Q: What does r²SCAN give for tetragonal Ag₆Si in #123?
A: The elastic constant C11 is 128 GPa, the elastic constant C12 is 68.4 GPa, the elastic constant C13 is 90.5 GPa, the elastic constant C33 is 124 GPa, the elastic constant C44 is 34.5 GPa and the elastic constant C66 is 21.8 GPa.